At the EAM (force field) level, intermetallic NiAl (P6/mmm) shows a volume of the unit cell of 97.89 Å³ and a number of atoms in the cell of 6.
According to PET-OMat-S (machine-learned potential), barium strontium titanium selenide (BaSrTiSe4) (P21/m) has a unit cell volume (Z = 2) of 437.6 Å³.
At the PBEsol+D3 level, AgInTe2 (I-42d) shows a cell volume V of 507.1 Å³, a number of formula units Z of 4 and a volume per atom of 31.69 Å³.
At the DFT (PBEsol) level, intermetallic Fe2Al (P-3m1) shows a unit-cell volume of 35.35 Å³, a number of atoms in the cell of 3 and a volume per atom of 11.78 Å³.
At the PET-MAD-S 1.6 (machine-learned potential) level, HfTaSi (Amm2) shows a conventional cell volume of 208.0 Å³, a number of formula units Z of 4 and a volume per atom of 17.34 Å³.
At the DFT (r2SCAN) level, K3Fe2O4 (Fddd) shows a volume of the conventional unit cell (Z = 8) of 1127 Å³.
According to DFT (PBEsol), bismuth telluride (Bi2Te3) (C2/c) has a volume of the unit cell of 661.2 Å³ and a number of atoms in the cell of 20.
According to r²SCAN+D3(BJ), tin germanide (SnGe3) (Imm2) has a conventional cell volume of 406.8 Å³ and a number of formula units Z of 4.
According to DFT (PBEsol), intermetallic FeCo3Pd2 (P3m1) has a cell volume of 72.92 Å³ and a number of atoms in the cell of 6.
According to DFT (r2SCAN), H4KO5Sb (P-1) has a cell volume (22 atoms) of 234.7 Å³ and a volume per atom of 10.67 Å³.
According to hybrid DFT (HSE06), lithium radium tin selenide (Li2RaSnSe4) (I-42m) has a cell volume (Z = 2) of 450.3 Å³.
At the DFT (LDA) level, Ti (Fm-3m) shows a unit cell volume (4 atoms) of 64.51 Å³ and a volume per atom of 16.13 Å³.